DFT-r2SCAN run on Ba2Ni3CuSi2 (P3m1) finished: CIELAB lightness L* = 76, a* (CIELAB colour) = 0.00, CIE b* = 9, CIE 1976 a,b chroma = 9
DFT-r2SCAN run on ScCu₆In₆ (Immm, No. 71) finished: CIELAB lightness L* = 83, a* (CIELAB colour) = -1, CIE b* = -5, CIE 1976 a,b chroma = 5
DFT-r2SCAN run on Ti₃Rh₁₂Sn (P4/mmm, No. 123) finished: CIELAB lightness L* = 84, a* (CIELAB colour) = 2, CIE b* = -3, CIE 1976 a,b chroma = 3
DFT-r2SCAN run on Ag₅Au₂Sn (Pbam, No. 55) finished: CIELAB lightness L* = 91, a* (CIELAB colour) = -2, CIE b* = 4, CIE 1976 a,b chroma = 4
DFT-r2SCAN run on Ca₂Mg₂Pd₁₅ (R-3m, No. 166) finished: CIELAB lightness L* = 81, a* (CIELAB colour) = 1, CIE b* = 6, CIE 1976 a,b chroma = 6
DFT-r2SCAN run on Pd₄Cu₂Ag (R-3m, No. 166) finished: CIELAB lightness L* = 82, a* (CIELAB colour) = 1, CIE b* = 3, CIE 1976 a,b chroma = 3
DFT-r2SCAN run on Ni₃PtAl₄ (P4/mmm, No. 123) finished: CIELAB lightness L* = 68, a* (CIELAB colour) = 2, CIE b* = -13, CIE 1976 a,b chroma = 13
DFT-r2SCAN run on Y₃Co₂B₂N₃ (I4/mmm, No. 139) finished: CIELAB lightness L* = 67, a* (CIELAB colour) = 0.00, CIE b* = 3, CIE 1976 a,b chroma = 3
DFT-r2SCAN run on MgZr₂Au (P4mm, No. 99) finished: CIELAB lightness L* = 82, a* (CIELAB colour) = 0.00, CIE b* = 3, CIE 1976 a,b chroma = 3
DFT-r2SCAN run on Sr₂Pd₂Ge (Fdd2, No. 43) finished: CIELAB lightness L* = 77, a* (CIELAB colour) = 2, CIE b* = 9, CIE 1976 a,b chroma = 9
DFT-r2SCAN run on LaNi₃Al₂ (P6/mmm, No. 191) finished: CIELAB lightness L* = 73, a* (CIELAB colour) = 10, CIE b* = 0.00, CIE 1976 a,b chroma = 10
DFT-r2SCAN run on La₂PdAu (Pmc2₁, No. 26) finished: CIELAB lightness L* = 76, a* (CIELAB colour) = -1, CIE b* = 8, CIE 1976 a,b chroma = 8
DFT-r2SCAN run on LaIrCu4 (Cmmm) finished: CIELAB lightness L* = 85, a* (CIELAB colour) = -2, CIE b* = 6, CIE 1976 a,b chroma = 6
DFT-r2SCAN run on Y₂Pt₄Ga₅ (Fmmm, No. 69) finished: CIELAB lightness L* = 76, a* (CIELAB colour) = 1, CIE b* = 6, CIE 1976 a,b chroma = 6
DFT-r2SCAN run on Ti₄WC₅ (R-3m, No. 166) finished: CIELAB lightness L* = 71, a* (CIELAB colour) = -1, CIE b* = -4, CIE 1976 a,b chroma = 4
r2SCAN+rVV10 run on La3BiTe2 (Cmmm) finished: CIELAB lightness L* = 58, a* (CIELAB colour) = 1, CIE b* = -2, CIE 1976 a,b chroma = 2